Computed values

At the r2SCAN level, MoMnSr2O6 [I4/mmm] shows a conventional cell volume of 499.2 Å³ and a number of formula units Z of 4.